compound; space group; theory; volume of the conventional unit cell (Z = 1) [Å³]; volume per atom [Å³]
HfWSi; P3m1; r2SCAN; 53.32; 17.77